Calculations on glassy boron silicon oxynitride (Si/(B+Si) = 0.44, N/(N+O) = 0.06) with r2SCAN+rVV10 (remark: a learned potential made the glass) yield an electronic dielectric constant of 2.24 and a static dielectric constant of 3.78.

Calculations on the β-AlGa0.75In0.25O3/β-Ga1.75Al0.25O3 heterojunction, strained to β-AlGa0.75In0.25O3 (−201) with a dielectric-dependent hybrid+SOC yield an electron barrier from the first layer into the second of -0.472 eV, a computed first layer's gap of 5.769 eV and a computed second layer's gap of 5.293 eV.

Calculations on NbHgCs2Cl6 (space group #12) with r2SCAN+rVV10 yield an other spins edge below the valence band top of 1.37 eV and an other spins edge above the conduction band bottom of 0.42 eV.

With r2SCAN meta-GGA, we obtain for TaCu2LaBa2O8 (space group #123) a quadrupole coupling size (La) of 42.2 MHz, a highest NQR line (La) of 9.05 MHz, a field gradient Vzz (Cu) of -9.75 ×10²¹ V/m², a field gradient's asymmetry (Cu) of 0.00, a quadrupole coupling size (Cu) of 51.9 MHz and a highest NQR line (Cu) of 25.9 MHz.

With r2SCAN meta-GGA, we obtain for Yb2NCl3 (space group #2) a nearest neighbours (N–N) of 1.38 Å, a nearest neighbours (Yb–N) of 2.26 Å and a nearest neighbours (Yb–Cl) of 2.67 Å.

Calculations on GaPt2Er (space group #194) with r2SCAN meta-GGA yield a shear modulus of 48 GPa and a Young's modulus of 129 GPa.

Calculations on AgLaSrS3 (space group #11) with r2SCAN+rVV10 yield a highest phonon frequency of 303 cm-1, a highest longitudinal phonon frequency at gamma of 303 cm-1, a mean phonon frequency of 157 cm-1, a Debye temperature of the mean phonon frequency of 301 K, a widest phonon gap of 0 cm-1 and a zero point energy of 29.2 meV/atom.

With DFT (PBEsol), we obtain for Ag2Si3 (space group #194) a density of 5.571 g/cm³, a mean distance to the nearest neighbour of 2.513 Å, a lattice constant a of 3.757 Å, a lattice constant c of 14.63 Å and a mean distance from the Si site to its first shell of neighbours of 2.601 Å.

With r2SCAN meta-GGA, we obtain for an Al5Rh4Ru(001) slab (space group #123) (terminated by a half-occupied layer of Al, with Rh, Al and Rh beneath) an outer atoms move out from slab middle (Al) of -0.21 Å.

Calculations on Ra2SrIrO6 (space group Fm-3m) with r2SCAN meta-GGA yield an energy above hull of 0.0 meV/atom, a cohesive energy of 5.16 eV/atom, a density of 8.49 g/cm³ and a formation energy with spin-orbit coupling of -2.273 eV/atom.

With HSE06 hybrid DFT, we obtain for MnAsO4·H2O (space group #15) a sizes of the largest moments within atomic spheres (Mn) of 3.33 μB.

With HSE06 hybrid DFT, we obtain for Sn2Se3 (space group #166) a computed band gap of 0.00 eV.

Calculations on Sn2Ga4NiLa2 (space group #139) with r2SCAN meta-GGA yield an interband ε2 (3 eV) of 15 and an interband ε2 (5 eV) of 9.1.

Calculations on Sc2TcH6 (space group Fm-3m) with r2SCAN meta-GGA (remark: the magnetic order is undecided) yield a largest atomic moment of 0.19 μB, a magnetisation of 0.10 T, a size of the spin polarisation at Fermi level of 47 % and a lead of parallel spins over the best other order of 1.8 meV per magnetic atom.

Calculations on electrons in Ag3(PF6)F2 (space group C222) with HSE06+SOC yield a highest power factor over relaxation time (300 K) of 3.7 ×10¹⁰ W/(m K² s), a highest power factor over relaxation time (600 K) of 10 ×10¹⁰ W/(m K² s) and a highest power factor over relaxation time (900 K) of 17 ×10¹⁰ W/(m K² s).

Calculations on V3NbSe2S6 (space group #25) with r2SCAN+rVV10 yield a states at the Fermi level of 0.12 per eV per atom.

Calculations on AlNiLa3S7 (space group #173) (at 300 K) with r2SCAN meta-GGA yield a lattice thermal conductivity (a) of 1.6 W/(m K), a lattice thermal conductivity (b) of 1.6 W/(m K) and a lattice thermal conductivity (c) of 2.4 W/(m K).

With HSE06 with spin-orbit coupling, we obtain for cubic SnCs2Br6 (on the r2SCAN+rVV10 structure) a computed least direct gap of 2.25 eV.

Calculations on ZnZr2Sb3 (space group #115) with r2SCAN meta-GGA yield a unscreened plasma energy of free electrons of 3.69 eV, a least unscreened plasma energy over polarisations of 2.37 eV, a lowest plasmon of 16.68 eV, a sunlight absorbed by an opaque piece of 50 %, a daylight through a 10 nm film of 31 % and a width of hyperbolic range of 0.00 eV.

Calculations on Zr2Pt2Se7Te (space group P3m1) (+1.5% uniaxial strain along [1-100]) with r2SCAN+D3(BJ) (remark: without LO-TO splitting) yield a top optical phonon of 260 cm⁻¹.

Calculations on Ir2GaAl (space group P4/mmm) with SG4 yield a volume of 13.6 Å³ per atom.

With r2SCAN meta-GGA, we obtain for MgCu2GeTe4 (space group #121) an electron-phonon coupling λ with 0.1 holes per atom in r2SCAN of 0.27, a logarithmic mean energy of the phonons that couple with 0.1 holes per atom in r2SCAN of 9.3 meV, a superconducting temperature by anisotropic theory with 0.1 holes per atom in r2SCAN of 0.0 K and a superconducting temperature with 0.1 holes per atom in r2SCAN of 0.0 K.

With r2SCAN with HSE06 band edges, we obtain for interstitial oxygen in NbGaBa2O6 (space group #225) (remark: further charges may be stable) a transition level above valence band (+1/0) of 0.93 eV, a transition level below conduction band (+1/0) of 3.88 eV, a transition level above valence band (0/-2) of 3.28 eV and a transition level below conduction band (0/-2) of 1.53 eV.

With r2SCAN+rVV10, we obtain for the tetragonal ZnGeAs2(100)/tetragonal Ba2HfS4(001) interface a work of separation of 0.575 J/m², a shortest distance across of 2.26 Å and an interface dipole of 1.59 eV.